Fe2CoPt (#139) | PET-OMat-S (machine-learned potential) (remark: without LO-TO splitting) | top zone-centre optical mode 241 1/cm
Rh2Zn5 (#166) | r2SCAN meta-GGA | worst-axis resistivity scaling figure of merit ρ0 × λ 19.9 ×10⁻¹⁶ Ω m²
niobium dioxyfluoride (#9) | r2SCAN meta-GGA | average Bader volume of Nb 9.2 Å3 | average Bader volume of O 16.3 Å3 | average Bader volume of F 15.1 Å3
CoNi3S4 (#215) | DFT (PBEsol) | heat of formation -0.44 eV/atom
BaPtBi (#187) | r²SCAN+rVV10 | volume magnetization μ0M 0.011 T | DOS spin polarization at EF -20 %
MgTa2N4 (#63), (001) surface, terminated by a half layer of MgN over N | r2SCAN meta-GGA | calculated forbidden gap width at the crystal surface 0.26 eV
Cs3WH8 (#121) | r2SCAN meta-GGA | magnetization M 0.00 μB/atom
PdSeS (#156) | r²SCAN+rVV10 | 4d-projected local density of states at the Fermi level per eV per palladium atom 0.30 | 4p-projected local density of states at the Fermi level per eV per selenium atom 0.37 | 3p-projected local density of states at the Fermi level per eV per sulfur atom 0.29
AlWO4 (P21/c) | r²SCAN+U | band-gap shift per unit pressure -6.1 meV/GPa | calculated hydrostatic deformation potential of the gap (dE_g/dlnV) 1.47 eV | calculated direct-gap volume deformation potential aV 2.53 eV | normalized volume derivative of the magnetic moment, (V/M)(dM/dV) 0.27 | modulus of hydrostatic compression 241 GPa
Fe2AlGe2 (#116) | r2SCAN meta-GGA | heat of formation 0.10 eV/atom
RbNpTeSe (#160) | r²SCAN+rVV10 | heat of formation -1.58 eV/atom
MgBe2P2 (#164) | HSE06 with spin–orbit coupling | undoped conductivity σ along lattice vector a divided by scattering time τ at 600 K 2.3e-05 ×10¹⁸ per Ω m s | undoped conductivity σ along lattice vector a divided by scattering time τ at 900 K 0.0028 ×10¹⁸ per Ω m s | relaxation-time-normalized electrical conductivity of the undoped crystal parallel to the c axis at 600 K 2.4e-05 ×10¹⁸ per Ω m s | relaxation-time-normalized electrical conductivity of the undoped crystal parallel to the c axis at 900 K 0.0028 ×10¹⁸ per Ω m s
Mg2AuAl3 (#194) | r2SCAN meta-GGA | D(EF) 0.25 per eV per atom
YSbO3 (R-3) | r²SCAN+rVV10 | area-normalized exfoliation energy 14.0 meV/Å²
Sc2MnRh9 (#123) | r2SCAN meta-GGA | magnetization M 0.00 μB/atom
SrCaSSe (#160) | HSE06+BSE | electron–hole binding energy of the lowest direct excitonic state 0.361 eV | photon energy of the first optically allowed exciton resonance 3.462 eV | BSE refractive index at 589 nm 2.446
rubidium hexafluorohafnate (#164) | HSE06 hybrid DFT | ε_inf 2.08 | refractive index (RI) 1.44 | birefringence Δn 0.015 | reflectance in the transparent region below the gap 0.033 | electronic dipole polarizability 9.75 Å³ per formula unit
Y8Rh5C12 (#12) | r2SCAN meta-GGA | heat of formation -0.51 eV/atom
(B2O3)0.7(P2O5)0.3 glass | r²SCAN+rVV10 (remark: a learned potential made the glass) | 300 K min. thermal conductivity (Cahill-Pohl) 1.1 W/m-K | high-T Cahill-Watson-Pohl minimum thermal conductivity 1.2 W/m-K | longitudinal wave velocity 5.38 km/s | transverse sound velocity 3.18 km/s
Pb2PtO6 (Pnnm) | r2SCAN meta-GGA | elastic constant C44 68.2 GPa | elastic constant C55 42.5 GPa | elastic constant C66 51.5 GPa
SrGeF, (11-20) surface slab, around 8 Å in thickness, indices relative to the ordered structure's axes, outermost Ge exchanged for Sn | rMS-RPBEl | calculated Eg 0.34 eV
c-silicon, oxygen interstitial next to a substitutional sulfur atom (O_i–S_Si) | HSE06 hybrid DFT | association energy for S_Si[2+] + O_i[0] ⇌ (S_Si–O_i)[2+] (isolated defects minus complex) 0.43 eV | association energy for S_Si[+] + O_i[0] ⇌ (S_Si–O_i)[+] (isolated defects minus complex) 0.48 eV | association energy for S_Si[0] + O_i[0] ⇌ (S_Si–O_i)[0] (isolated defects minus complex) 0.58 eV
rock salt lutetium bismuthide (#225), valence-band holes | r²SCAN with spin–orbit coupling (remark: The undoped crystal's own electrons and holes change the coefficient by 10 μV/K or more up to 10²¹ per cm³ at 300 K, up to 10²¹ at 600 K and up to 10²¹ at 900 K, and the second set's often at heavier doping and lower temperature too. Those values, of which some even have their sign reversed, hang on the overlap, and on giving electrons and holes the same relaxation time. r2SCAN can close a real gap. HSE06 gives these bands no gap) | Seebeck coefficient at 900 K and a carrier concentration of 1e+18 cm⁻³ -18 μV/K | Seebeck coefficient at 900 K and a carrier concentration of 1e+19 cm⁻³ -18 μV/K | Seebeck coefficient at 900 K and a carrier concentration of 1e+20 cm⁻³ -17 μV/K | Seebeck coefficient at 900 K and a carrier concentration of 1e+21 cm⁻³ -3 μV/K
CoMnO4 (#26) | r²SCAN+U+rVV10 | in-plane electron effective mass 1.2 m_e | conduction-band density-of-states effective mass 1.2 m_e | NC (300 K) 3.3e+19 cm⁻³ | E(next same-spin CB) − E(lowest CB) 0.13 eV | energy separation to the opposite-spin conduction band minimum 0.15 eV | hole effective mass mh* 3.9 m_e
KBeMnS3 (#63) | r2SCAN meta-GGA | abs(CQ) for Be 0.111 MHz | highest ν_NQR(Be) 0.055 MHz | Vzz at the Mn nucleus -1.69 ×10²¹ V/m² | electric field gradient asymmetry η at the manganese nucleus 0.51 | abs(CQ) for Mn 13.5 MHz | highest ν_NQR(Mn) 3.86 MHz
Er2O2Te (#15), (20-1) surface | r2SCAN meta-GGA | surface energy per unit area 0.88 J/m^2
LaIrGa (Pnma) | r2SCAN meta-GGA | imaginary part of the interband dielectric function at 3 eV 14 | imaginary part of the interband dielectric function at 5 eV 11
lead hexachloroplatinate (#166) | r²SCAN+rVV10 | me* 0.46 m_e
Bi2NiO6 (#136), (110) surface | r2SCAN meta-GGA | surface energy per unit area 0.81 J/m^2
scandium(III) selenide (#12) | r²SCAN with spin–orbit coupling (remark: The undoped crystal's own electrons and holes change the coefficient by 10 μV/K or more up to 10¹⁸ per cm³ at 900 K, and the second set's often at heavier doping and lower temperature too. Those values hang on the gap, and on giving electrons and holes the same relaxation time. r2SCAN usually makes a gap too narrow. HSE06 gives these bands a gap of 1.24 eV) | largest principal value of the undoped σ/τ tensor at 600 K 0.0031 ×10¹⁸ per Ω m s | largest principal value of the undoped σ/τ tensor at 900 K 0.076 ×10¹⁸ per Ω m s | second-largest eigenvalue of the σ/τ tensor at zero doping and 600 K 0.0029 ×10¹⁸ per Ω m s | second-largest eigenvalue of the σ/τ tensor at zero doping and 900 K 0.070 ×10¹⁸ per Ω m s | smallest eigenvalue of the σ/τ tensor at zero doping and 600 K 0.0026 ×10¹⁸ per Ω m s | smallest eigenvalue of the σ/τ tensor at zero doping and 900 K 0.065 ×10¹⁸ per Ω m s
W4CrFePtCu (#11) | r2SCAN meta-GGA | max. atomic moment 3.22 μB | volume magnetization μ0M 0.00 T | absolute spin polarisation at the Fermi level 0.00 % | energy gain of the FM state over the most stable alternative spin configuration -156 meV per magnetic atom
La3Y2Rh2 (#12) | r2SCAN meta-GGA | nearest-neighbour Y–Rh distance 2.82 angstrom | nearest-neighbour La–Rh distance 2.91 angstrom